Crystal; Symmetry; Method; Remark; Result
Bi2FePdO6; Pc; r2SCAN+U+rVV10; -; mass density 8.07 g/cm^3
RhPtZnCd; Pmmm; r2SCAN; -; "mass density 12.95 g/cm^3; average nearest-neighbor distance 2.705 Å; a-axis lattice constant 3.274 Å; lattice parameter b 4.308 Å; cell length c 4.326 Å; average Cd-site bond length (12 nearest neighbors) 2.824 Å"
BaGa3AlThN6; P1; r2SCAN; -; "mass density 6.81 g/cm^3; E_coh 5.05 eV per atom"
V3Mn2C2; I4/mmm; r2SCAN; -; "mass density 6.22 g/cm^3; decomposition energy (negative if stable) 51 meV atom⁻¹; E_coh 5.51 eV per atom; electronic density of states at the Fermi level N(EF) 0.46 per eV per atom"
Ta3Al2C; P4_132; r2SCAN; -; "mass density 11.50 g/cm^3; decomposition energy (negative if stable) -3 meV atom⁻¹; E_coh 6.97 eV per atom; electronic density of states at the Fermi level N(EF) 0.28 per eV per atom"
CoZnB; Cmcm; r2SCAN; -; "mass density 7.64 g/cm^3; decomposition energy (negative if stable) 79 meV atom⁻¹; E_coh 4.24 eV per atom; electronic density of states at the Fermi level N(EF) 0.29 per eV per atom"
Ca4InN; Cmcm; r2SCAN+rVV10; elastically unstable; mass density 3.04 g/cm^3
Ti0.9Zn0.1Ox glass; -; r2SCAN+rVV10; a learned potential made the glass; "ρ 4.109 g/cm^3; tensile modulus 119.817 GPa; average coordination number of the cations 5.628; average bond length 1.946 Å; E_form -3.172 eV per atom"